When cesium mercury oxide (Cs2HgO) [#160] is calculated with r2SCAN with spin-orbit coupling, the band gap with spin-orbit coupling in r2SCAN is 0.26 eV.

We ran r2SCAN with spin-orbit coupling on Li2Hg2GeTe5 [#5] and found that its band gap with spin-orbit coupling in r2SCAN is 0.77 eV.

Experimentally, HfO2 (phase not stated) has a band gap of 6.0 eV. We ran r2SCAN with spin-orbit coupling on hafnia [#29] and found that its band gap with spin-orbit coupling in r2SCAN is 4.89 eV.

When thallium mercury fluoride (Tl4Hg3F4) [#25] is calculated with r2SCAN with spin-orbit coupling, the band gap with spin-orbit coupling in r2SCAN is 0.78 eV.